First-principles data

* HfTiPt6 (space group P4/mmm): r²SCAN volume 15.6 Å³/atom
* Zr3Ni3Ga8 (space group C2/m): r²SCAN volume 15.5 Å³/atom
* Sr2TaO4 (space group I4/mmm), at 2 GPa: DFT-LDA volume 13.9 Å³/atom
* Ca4AsPO (space group I4mm): r²SCAN volume 22.1 Å³/atom